Computed values

monoclinic ordered Ga2Al1.5In0.5As3Bi (Cm, No. 8) by r2SCAN meta-GGA -> unit cell volume 819.3 Å³, number of atoms in the cell 32
rhombohedral PdZnF6 (R-3, No. 148) by r²SCAN+D3(BJ) -> unit cell volume (hexagonal axes, 24 atoms) 284.4 Å³
monoclinic Pd3Cu7 (C2/m, No. 12) by MEAM (force field) -> unit cell volume (Z = 2) 243.2 Å³
tetragonal Lu3Pt5Al6 (I4/mmm, No. 139) by r2SCAN meta-GGA -> unit cell volume 493.6 Å³, number of atoms in the cell 28